Simulation summary

compound, symmetry, method, result
Ti4ZnSnN2, "P-6m2, hexagonal", r²SCAN, formation energy relative to the convex hull 39 meV atom⁻¹; cohesion energy 5.27 eV atom⁻¹; DOS at EF 0.54 per eV per atom; bare electronic specific heat coefficient γ 10.16 mJ/(mol K²); crystal density 6.14 g cm⁻³; SOC-corrected formation energy -1.143 eV atom⁻¹
LaMgAg2Al2, "P-3m1, trigonal", r²SCAN, formation energy relative to the convex hull 69 meV atom⁻¹; cohesion energy 3.41 eV atom⁻¹; DOS at EF 0.57 per eV per atom; bare electronic specific heat coefficient γ 8.10 mJ/(mol K²); crystal density 5.55 g cm⁻³
YPdAuZn, "R3m, rhombohedral", r²SCAN, formation energy relative to the convex hull 70 meV atom⁻¹; cohesion energy 4.01 eV atom⁻¹; DOS at EF 0.50 per eV per atom; bare electronic specific heat coefficient γ 4.72 mJ/(mol K²); crystal density 9.83 g cm⁻³; SOC-corrected formation energy -0.740 eV atom⁻¹
LuAu3Al7, "R-3c, rhombohedral", r²SCAN, formation energy relative to the convex hull 6 meV atom⁻¹; cohesion energy 4.14 eV atom⁻¹; DOS at EF 0.18 per eV per atom; bare electronic specific heat coefficient γ 4.7 mJ/(mol K²); crystal density 8.18 g cm⁻³; SOC-corrected formation energy -0.560 eV atom⁻¹